r2SCAN+U predicts that In2 Ni5 O20 Si6 [P-1] has a unit cell volume (66 atoms) of 680.5 Å³.
LDA predicts that bct Sn [I4/mmm] has a unit cell volume (2 atoms) of 51.42 Å³.
r2SCAN predicts that Pd2Au3 [C2/c] has a unit cell volume (Z = 4) of 328.6 Å³ and a volume per atom of 16.43 Å³.
LDA predicts that Pb3 S4 Sn1 [Cmmm] has a unit cell volume of 385.6 Å³ and a number of atoms in the cell of 16.
SevenNet-l3i5 (machine-learned potential) gives As2 Br3 Ca6 Cl1 I2 [P-4m2] a unit cell volume of 440.5 Å³, a number of formula units Z of 1 and a volume per atom of 31.46 Å³.
LDA predicts that S1 Te2 Zn3 [P3m1] has a unit cell volume of 298.4 Å³ and a number of atoms in the cell of 12.
r2SCAN gives Li7 O2 [P21/m] a unit cell volume (36 atoms) of 459.4 Å³.
PBEsol gives Cu3 O12 W4 Y1 [Im-3] a unit cell volume of 429.1 Å³ and a number of formula units Z of 2.
PET-OMat-S (machine-learned potential) predicts that Cd1 Mg1 [P-6m2] has a unit cell volume of 43.99 Å³ and a number of formula units Z of 1.
PBEsol predicts that Cu2 O2 Sc1 Se2 Y1 [P4mm] has a unit cell volume (Z = 1) of 121.2 Å³.
r2SCAN gives Cr1 Fe2 N1 Sc1 [P4/mmm] a unit cell volume of 60.23 Å³ and a number of formula units Z of 1.
r2SCAN predicts that FeB-type TiSi [Pnma] has a unit cell volume (Z = 4) of 117.9 Å³.
PET-MAD-S 1.6 (machine-learned potential) gives Mg1 O6 Sr2 W1 [I4/m] a unit cell volume (20 atoms) of 247.3 Å³.
r2SCAN gives B1 Co6 P3 Pt18 [P4/mmm] a unit cell volume (28 atoms) of 403.2 Å³.
r2SCAN predicts that Ag1 Au1 Cu2 Si4 Sr2 [C222] has a unit cell volume (20 atoms) of 373.5 Å³ and a volume per atom of 18.67 Å³.
PBEsol gives Cu2 Mo1 [P4/mmm] a unit cell volume of 50.21 Å³ and a number of atoms in the cell of 3.